Crystal & Space group & Functional & Remark & Result \\
\hline
MnTb$_2$SbO$_7$ & Imma & PBE+U & - & unit cell volume (44 atoms) 555.3 Å³ \\
CsCl-type HgMn & - & DFT (PBE) & not the ground state & conventional cell volume 36.91 Å³; number of atoms in the cell 2 \\